DFT results

Crystal & Space group & Case & Functional & Remark & Result \\
\hline
ZnPd$_{9}$Mo$_{2}$ & P4/mmm & - & DFT-r2SCAN & - & net magnetization 0.0 μB per atom \\
Pd$_{15}$Hf$_{4}$Mg & P4/mmm & - & DFT-r2SCAN & - & DOS(E$_{F}$) (with SOC) 0.22 per eV per atom \\
tetragonal Ba$_{2}$Nb$_{5}$O$_{9}$(001)/cubic indium arsenide (100) interface, fit 2 & - & - & r2SCAN+rVV10 & - & shortest interatomic distance across the interface 2.19 Å; interfacial dipole energy -0.349 eV \\
LaKFr$_{2}$F$_{6}$ & Fm-3m & - & DFT-r2SCAN & - & n(F 2p) per atom summed over filled states 5.7; band center ε_2p − E$_{VBM}$ of occupied F states -0.65 eV \\
double perovskite WCdSr$_{2}$O$_{6}$ & P2$_{1}$/c & conduction electrons & r2SCAN + spin-orbit coupling & - & peak τ-scaled power factor σS²/τ at 300 K 10 ×10¹⁰ W/(m K² s); peak τ-scaled power factor σS²/τ at 600 K 13 ×10¹⁰ W/(m K² s); peak τ-scaled power factor σS²/τ at 900 K 12 ×10¹⁰ W/(m K² s) \\
Bi$_{6}$TiO$_{16}$P$_{2}$ & C2 & - & DFT-r2SCAN & - & low-frequency dielectric constant 37 \\
CsSiTe$_{3}$ & P-1 & - & DFT (LDA) & doubtful: it relaxed to a cell whose proportions differ from the given one's by over 8% & min. optical phonon freq. at Γ (imag. as negative) 41.50 1/cm \\
ZrTb$_{2}$Rb$_{2}$S$_{6}$ & C2/m & - & r2SCAN+rVV10 & 4f levels left out & ΔE$_{hull}$ 0.0 meV/atom; theoretical density 4.15 g/cm^3 \\
cubic silver(111)/orthorhombic zirconium disilicide (021) interface, fit 2 & - & - & r2SCAN+rVV10 & - & work of interfacial separation 2.13 J m⁻²; shortest interatomic distance across the interface 2.42 Å; contact potential difference -0.250 eV \\
IrLiK$_{3}$O$_{4}$ & C2/c & - & DFT-r2SCAN & - & bulk modulus 44 GPa \\
Mn$_{5}$Zn$_{3}$O$_{8}$ & I-43m & - & r2SCAN+U & - & mean atomic volume 13 Å3/atom \\
Co$_{5}$Ta$_{4}$As$_{5}$ & I-4 & point defect N$_{As}$, 8g site at (0.09, 0.21, 0.75) & r2SCAN with HSE06 band edges & - & (+/0) level relative to the valence band maximum 0.78 eV; (+/0) level's depth below the conduction band minimum 1.11 eV; (0/2-) level relative to the valence band maximum 1.28 eV; (0/2-) level's depth below the conduction band minimum 0.60 eV \\
NiTaSi & F-43m & under 20 GPa pressure & DFT-r2SCAN & without LO-TO splitting & top zone-centre optical mode 357 1/cm \\
Y$_{6}$GeC$_{2}$S$_{3}$ & C2/m & - & DFT-HSE06 & - & computed band gap 0.0 eV \\
Mn2Co3Si & Cmmm & (010) surface & DFT-r2SCAN & - & H$_{2}$O adsorption energy using the regularized-restored SCAN (r²SCAN) functional -0.50 eV; NH$_{3}$ adsorption energy using the regularized-restored SCAN (r²SCAN) functional -0.79 eV; ΔE$_{ad}$(H$_{2}$O) − ΔE$_{ad}$(NH$_{3}$) from DFT with r²SCAN 0.29 eV \\
Rh$_{6}$Mg$_{5}$Ge & Immm & - & DFT-r2SCAN & - & orbital-resolved DOS at E$_{F}$ for Rh 4d (eV⁻¹ per Rh atom) 0.46; orbital-resolved DOS at E$_{F}$ for Ge 4s (eV⁻¹ per Ge atom) 0.031; orbital-resolved DOS at E$_{F}$ for Ge 4p (eV⁻¹ per Ge atom) 0.32 \\